TaRu5Al4 [P4/mmm]; r²SCAN; cell volume V: 138.5 Å³; number of atoms in the cell: 10; volume per atom: 13.85 Å³
Al₃BP₃Sb [Amm2, #38]; GGA-PBEsol; volume of the unit cell: 318.1 Å³; number of atoms in the cell: 16